First-principles data

orthorhombic Sr$_3$In$_9$Ge$_2$ (space group Immm) by DFT-r2SCAN -> shortest In–Ge bond length 2.81 Å, shortest In–In distance 2.87 Å, shortest Sr–Ge bond length 3.34 Å, shortest Sr–In bond length 3.57 Å